Tc₂O₃Cl₄ (C2/m) / r²SCAN+rVV10 / mass density 3.52 g/cc
RbThS2F (P21/m) / r²SCAN+rVV10 / minimum thorium–fluorine bond distance d_min 2.17 angstrom / minimum thorium–sulfur bond distance d_min 2.74 angstrom / minimum rubidium–fluorine bond distance d_min 2.76 angstrom
CuAg₂Pt₃ (P3̄m1), -1% [112̄0] uniaxial strain / r²SCAN+SOC / electronic DOS in a window of about ±0.2 eV centered on the Fermi energy 0.406 states/eV per atom
AgPt₂Sc₄ (R3̄m) / DFT-r2SCAN / volume per atom 20 Å³ per atom
cubic perovskite MnTlCl₃ / r²SCANh / aggregate shear modulus 19.4 GPa / Young's modulus of a randomly oriented polycrystal 49.9 GPa / aggregate Poisson's ratio 0.288 / c11 68.4 GPa / c12 24.7 GPa / c13 24.7 GPa
BiIn₂As (I4̄2d) / HSE06+D3 / formation energy per atom -0.1 eV per atom
FeCaS₂O₈ (C2/m) / MACE-MPA-0 (machine-learned potential) / B0 55 GPa
AuSb electrode on a-ZrO₂ / DFT-r2SCAN (remark: a learned potential made the glass; this method failed a lab check: effective work function on HfO₂) / effective work function 4.682 eV
AlCd₂AgO₄ (I4̄2m) / r²SCAN+SOC (remark: The undoped crystal's own electrons and holes change the coefficient by 10 μV/K or more up to 10¹⁸ per cm³ at 300 K, up to 10²⁰ at 600 K and up to 10²⁰ at 900 K, and the second set's often at heavier doping and lower temperature too. Those values, of which some even have their sign reversed, hang on the gap, and on giving electrons and holes the same relaxation time. r2SCAN usually makes a gap too narrow. HSE06 gives these bands a gap of 1.34 eV) / intrinsic carrier density at 300 K 2.5e+17 cm^-3 / intrinsic carrier density at 600 K 7.6e+18 cm^-3 / intrinsic carrier density at 900 K 2.8e+19 cm^-3
Mn2Co5Ga3 (R-3m) / DFT-r2SCAN / Drude plasma frequency 2.84 eV / rms band velocity at the Fermi level 2.91 ×10⁵ m/s / product of electrical resistivity ρ and carrier mean free path λ 19.8 ×10⁻¹⁶ Ω m² / minimum unscreened plasma frequency 0.38 eV / largest principal plasma frequency 3.46 eV / ρλ product along the best axis 13.3 ×10⁻¹⁶ Ω m²
orthorhombic Zn₂BaAs₂, Fe incorporated on the Zn sublattice, Wyckoff position 4c at (0.1, 0.25, 0.05), growth conditions giving the defect its lowest formation energy / r²SCAN with HSE06 band edges (remark: further charges may be stable) / E_form at the VBM (q = +1) 0.40 eV / E_form at the VBM (q = 0) 0.53 eV / E_form at the VBM (q = -1) 1.11 eV / E_form at the VBM (q = -2) 2.59 eV
BaCu2Si (R3m) / DFT-r2SCAN / a-axis length 4.150 angstrom / c-axis lattice parameter 17.40 angstrom / mass density 5.614 g/cc / ⟨dNN⟩ 2.607 angstrom
In8As7Sb (P-4m2) / DFT-r2SCAN / volume per atom 29 Å³ per atom
ordered Ba₀.₈Sr₀.₂O (R3̄m) / TASK / calculated Eg,dir^TASK − Eg,fund^TASK 0.00 eV
Pt2Cu4Al (C2/m) / TM / electronic DOS in a window of about ±0.2 eV centered on the Fermi energy 0.347 states/eV per atom
CuGaSe₁.₇₉₂S₀.₂₀₈ (I4̄2d), random-alloy phase / DFT-r2SCAN / formation energy per atom -0.6 eV per atom
MnCrSc (Amm2) / DFT-r2SCAN / formation energy per atom 0.0 eV per atom
ordered Ti₂In₀.₅Ga₀.₅C (R3̄m) / vdW-DF3-opt2 / electronic DOS in a window of about ±0.2 eV centered on the Fermi energy 0.360 states/eV per atom
Zr₃Y₄O₁₂ (P1̄), N incorporated on the O sublattice, 2i site at (0.17, 0.43, 0.57) / DFT-HSE06 / E(3+/2+) - E_VBM 1.57 eV / E_CBM - E(3+/2+) 4.26 eV
VRb₂O₃ (Cmce) / r²SCAN+U / mass density 3.84 g/cc / formation energy with respect to competing phases 53 meV per atom
CdRb₂P₂Se₆ (P2₁/c) / r²SCAN+rVV10 shifted to the HSE06 gap / direct optical absorption onset E_onset at 1 μm⁻¹ 3.11 eV / calculated offset of the absorption onset above the band gap 0.27 eV / direct optical absorption onset E_onset at 10 μm⁻¹ 3.49 eV / direct-transition absorption coefficient α(589 nm) 0.00 per μm / ideal solar cell efficiency for a 0.5 μm thick absorber with direct absorption only 3.5 %
Au₄ZrSc₅ (P4/mmm) / DFT-r2SCAN / perceptual lightness L* 73 / CIE 1976 a* coordinate 2 / b* 11 / metric chroma C*ab 11
NH₄AsO₂ (P2₁/c) / r²SCAN+rVV10 / energy spacing of the two uppermost valence bands 0.00 eV
MgGeTe2 (R-3m) / r²SCAN+rVV10 / formation energy per atom -0.5 eV per atom